RhIr2O6 (P4_2/mnm)
functional: r2SCAN
volume of the unit cell: 189.7 Å³
number of atoms in the cell: 18

indium(II) telluride (InTe) (P6_3/mmc)
functional: WC
volume of the unit cell (4 atoms): 117.4 Å³

AuPd2Sn (P-6m2)
functional: PBE
volume of the unit cell: 74.72 Å³
number of formula units Z: 1
volume per atom: 18.68 Å³

In2Ga5AlAs8 (P3m1)
functional: PET-MAD-S 1.6 (machine-learned potential)
volume of the unit cell: 387.8 Å³
number of atoms in the cell: 16

K3Nb3Si2O13 (P-62c)
functional: r2SCAN
volume of the unit cell (Z = 2): 563.2 Å³

Mg3Nb2O8 (C2/m)
functional: r2SCAN
volume of the unit cell: 306.3 Å³
number of formula units Z: 2

Hf6Ge2B (P-62m)
functional: r2SCAN
volume of the unit cell: 163.8 Å³
number of formula units Z: 1

zirconium monosulfide (ZrS) (P4/nmm)
functional: PET-MAD-S 1.6 (machine-learned potential)
remark: doubtful: it relaxed to a cell whose proportions differ from the given one's by over 8%
volume of the unit cell (Z = 2): 74.52 Å³

Ge2SnSiO8 (Pmmm)
functional: PBEsol
volume of the unit cell (12 atoms): 117.4 Å³
volume per atom: 9.785 Å³

Ti6Sn2N (P-3m1)
functional: r2SCAN
volume of the unit cell (Z = 1): 145.0 Å³

CoBr2 (P-3m1)
functional: HSE06
volume of the unit cell: 85.62 Å³
number of formula units Z: 1

BaCaSb (I4/mmm)
functional: HSE06
volume of the unit cell: 457.3 Å³
number of atoms in the cell: 12
volume per atom: 38.11 Å³

Pb2SnZnTe4 (R-3m)
functional: r2SCAN
volume of the unit cell (hexagonal axes, 24 atoms): 748.8 Å³

Cu2Ru3O8 (C2/m)
functional: r2SCAN
volume of the unit cell: 281.3 Å³
number of formula units Z: 2
volume per atom: 10.82 Å³

YRh4CuSn2 (R-3m)
functional: r2SCAN
volume of the unit cell (hexagonal axes): 393.1 Å³
number of formula units Z: 3

Ge3Se5O (P1)
functional: SevenNet-0 (machine-learned potential)
volume of the unit cell (Z = 1): 240.5 Å³

SrBiSeS (R3m)
functional: PBEsol
volume of the unit cell (hexagonal axes, 12 atoms): 329.1 Å³

dipotassium hydrogen cyanurate (K2C3O3N3H) (Cmcm)
functional: r2SCAN
volume of the unit cell: 593.8 Å³
number of formula units Z: 4

In3BP4 (R3m)
functional: PBEsol
volume of the unit cell (hexagonal axes, Z = 3): 525.4 Å³
volume per atom: 21.89 Å³

BiSb7Te12 (C2/m)
functional: r2SCAN
volume of the unit cell: 2758 Å³
number of atoms in the cell: 80

GaY2H9 (P-3m1)
functional: PET-OMat-S (machine-learned potential)
volume of the unit cell: 189.1 Å³
number of formula units Z: 1

YRu4B4 (I4_1/acd)
functional: r2SCAN
volume of the unit cell (72 atoms): 831.6 Å³

AuPSe (R-3)
functional: r2SCAN
volume of the unit cell (hexagonal axes): 1693 Å³
number of formula units Z: 18

Ti5VAu2 (P-4m2)
functional: r2SCAN
volume of the unit cell (8 atoms): 129.4 Å³

InNaO (P4/mmm)
functional: revPBE
volume of the unit cell: 55.48 Å³
number of atoms in the cell: 3

K4F3 (R-3m)
functional: r2SCAN
volume of the unit cell (hexagonal axes): 507.4 Å³
number of atoms in the cell: 21
volume per atom: 24.16 Å³

MgCd2HgSSe3 (Pm)
functional: HSE06
volume of the unit cell (8 atoms): 220.1 Å³

Pt (Fm-3m)
functional: PBEsol
volume of the unit cell: 60.08 Å³
number of atoms in the cell: 4

Eu2NdCo3Ga (Cmcm)
functional: PBE+U
volume of the unit cell: 608.4 Å³
number of atoms in the cell: 28

Y6Al2C (Fm-3m)
functional: SevenNet-l3i5 (machine-learned potential)
volume of the unit cell (36 atoms): 911.5 Å³
volume per atom: 25.32 Å³

FeRh4Si2 (R-3m)
functional: LDA
volume of the unit cell (hexagonal axes, Z = 3): 278.0 Å³

Cu3BS4 (I-42m)
functional: r2SCAN+rVV10
volume of the unit cell: 248.0 Å³
number of atoms in the cell: 16
volume per atom: 15.50 Å³